DFT results

At the r²SCAN+rVV10 with HSE06 band edges level, a R3m InGaZnO4(11-20)/I-42d AgAlS2(101) heterostructure shows a valence offset (film less substrate) of -1.78 eV and a conduction offset (film less substrate) of -1.99 eV.

According to r2SCAN meta-GGA, Ti3Si [I-4] has a mean Bader charge (Ti) of 0.74 e and a mean Bader charge (Si) of -2.23 e.

According to GW (G0W0@r²SCAN), W3MoSe4S4 [P-6m2] has a theoretical band gap of 1.22 eV.

According to r2SCAN meta-GGA, WNiRhIr [I-4m2] has a formation energy of -0.23 eV per atom.

According to r2SCAN meta-GGA, Zr3TiO8 [I-42m] (remark: signs depend on the cell's orientation) has a Pockels coefficient (r41) of -2.03 pm/V and a Pockels coefficient (r63) of 0.15 pm/V.

According to r2SCAN meta-GGA, Li4O [R-3m] has a volume of 11.7 Å³ per atom.

At the r²SCAN+rVV10 level, K4Ag3Cl10 [I4/mmm] shows a unscreened plasma energy of free electrons of 2.51 eV, a least unscreened plasma energy over polarisations of 0.30 eV, a lowest plasmon of 2.12 eV, a width of clear window above plasmon of 3.56 eV, a plasmonic quality −ε1/ε2 at 633 nm of 0.36 and a sunlight absorbed by an opaque piece of 57 %.

According to r2SCAN meta-GGA, Ti3CrCo2 [Cmmm] has an elastic constant (C44) of 75.0 GPa, an elastic constant (C55) of 70.0 GPa and an elastic constant (C66) of 60.6 GPa.

At the r2SCAN meta-GGA level, Y2Ni2Si2C [C2/m] shows a mean Bader basin volume (Y) of 14.6 Å³, a mean Bader basin volume (Ni) of 13.9 Å³, a mean Bader basin volume (Si) of 19.0 Å³ and a mean Bader basin volume (C) of 13.2 Å³.

At the HSE06 hybrid DFT level, the (110) surface of TiTaNb2N4 [P4mm] (8.6 Å film) shows a work function of 2.80 eV.

According to r²SCAN+rVV10, Pnma GeS(001) on top of Pm-3m TlCl(100) has a work of separation of 0.22 J/m², a shortest distance across of 3.35 Å and an interface dipole of 0.41 eV.

At the r2SCAN meta-GGA level, Ca3Ga5 [Cmcm] shows a plasma energy of 2.9 eV, a root mean square Fermi speed of 0.55 ×10⁶ m/s, a states of both spins at Fermi level of 0.25 per eV per atom, an electron phonon coupling lambda of 0.25, a transport electron phonon coupling of 0.25 and a phonon energy below which half of the transport coupling lies of 17 meV.

At the r2SCAN meta-GGA level, Sn2SiC [P3m1] shows a density of states within about 0.4 eV of the Fermi level of 0.153 states/eV per atom and a highest zone-centre vibration of the computed cell of 543.1 cm⁻¹.

At the r2SCAN meta-GGA level, Ba4YZn5 [P4/mmm] shows an absorption of a small sphere in water (400 to 700 nm) of 32 μm²/μm³ and an absorption of a small sphere in water (700 to 1350 nm) of 7.6 μm²/μm³.

According to HSE06 hybrid DFT, Rb3PuV2O8 [P-3m1] has a theoretical least direct gap of 2.48 eV.

According to r²SCAN+rVV10, Cmce Ga(111) on top of R3m GeTe(11-20) has a shortest distance across of 2.68 Å and an interface dipole of -0.195 eV.

At the M05 level, MgAl2Te4 [R-3m] shows a theoretical band gap of 2.39 eV.

According to r2SCAN meta-GGA, a (001)-oriented surface of La3Ni4P4O2 [I4/mmm] (outermost layer a half layer of P, subsurface 2 Ni and, on the other side, outermost layer a half layer of P, subsurface La) has a mean tensile surface stress averaged over directions of 0.3 N/m.

At the r²SCAN with HSE06 band edges level, Se on Zn's site in ZnBe2Se3 [Cc] (in the growth that favours it most) shows a formation energy with Fermi level at valence band top (charge +2) of 1.23 eV, a formation energy with Fermi level at valence band top (charge +1) of 1.46 eV, a formation energy with Fermi level at valence band top (charge 0) of 2.30 eV, a formation energy with Fermi level at valence band top (charge -1) of 4.35 eV and a formation energy with Fermi level at valence band top (charge -2) of 6.51 eV.

At the HSE06 hybrid DFT level, a Zn_Ga-H_i pair in β-gallium oxide [C2/m] shows a binding energy (positive if they attract) (Zn_Ga(0) + H_i(+1) → Zn_Ga–H_i(+1)) of 0.43 eV and a binding energy (positive if they attract) (Zn_Ga(-1) + H_i(+1) → Zn_Ga–H_i(0)) of 0.74 eV.

According to r2SCAN meta-GGA, TaH2 (tantalum dihydride) [Fm-3m] has a states at the Fermi level per eV per atom of its element (Ta 5d) of 0.95 and a states at the Fermi level per eV per atom of its element (H 1s) of 0.007.

At the r²SCAN shifted to the HSE06 gap level, ThB12H12 [Cc] shows a theoretical onset above band gap of 0.13 eV, an onset of direct absorption at 10 per μm of 1.08 eV, a direct absorption at 589 nm of 11 per μm and an efficiency of an ideal solar cell 0.5 μm thick by direct absorption of 26.6 %.

According to r²SCAN+rVV10 with HSE06 band edges, a Cmc2_1 Ge2ON2(010)/R-3c TeO3(10-11) heterostructure has a valence offset (film less substrate) of 0.699 eV and a conduction offset (film less substrate) of 2.01 eV.

According to PBEsol+DMFT at 600 K with a fixed double counting, paramagnetic, Ni4Ge3Si [P2_1/m] has a paramagnet's gap by DMFT of 0.0 eV, a mass enhancement by DMFT of 1.16, an electronic heat capacity coefficient γ by DMFT, per formula unit of 5.8 mJ/(mol K²), a largest instantaneous local moment along one axis by DMFT of 0.99 μB and a paramagnet's largest lasting local moment along one axis by DMFT of 0.03 μB.

According to SevenNet-l3i5 (machine-learned potential), Cd3Mg2SSe4 [R3m] (remark: without LO-TO splitting) has a highest zone-center phonon frequency of 290 cm⁻¹.

At the HSE06+D3(BJ) level, Al4TeSeS2 [R3m] shows a lowest optical phonon at the zone centre (negative if imaginary) of 26.32 cm⁻¹.

At the r2SCAN meta-GGA level, LaSc3Ga4 [Pmma] shows a states at the Fermi level of 0.58 per eV per atom.

At the r2SCAN meta-GGA level, NaYMnWO6 [P2_1] shows a density of 6.29 g/cm³, an energy above competing phases of -8 meV/atom and a cohesive energy of 6.05 eV/atom.

At the MACE-MPA-0 (machine-learned potential) level, Sc3GeSe2 [Immm] shows a volume of 20.7 Å³ per atom.

According to SCAN+rVV10, AuAgCl6 [P312] (+3.38% shear strain between [0001] and [1-100]) has a theoretical band gap of 0.28 eV.

According to r2SCAN meta-GGA, the (110) surface of ZnIn8 [I4/mmm] (14.0 Å film) has a work function of 4.07 eV.

According to r²SCAN shifted to the HSE06 gap, LiAg2VO4 [I-4] has a refractive index at 589 nm (across c) of 2.22 and a refractive index at 589 nm (along c) of 2.15.